{"formula": "LaIr3Si2", "sg": "Imma", "case": "no spin", "xc": "DFT (r2SCAN)", "ΔE_f [eV atom⁻¹]": -1.03}
{"formula": "CsNaSnAs2", "sg": "I-4m2", "xc": "r²SCAN+rVV10", "ΔE_f [eV atom⁻¹]": -0.45}